Calculated properties

We ran r2SCAN on ZnB2O4 (C2/c) and found that its cell volume V is 224.3 Å³ and its number of atoms in the cell is 28.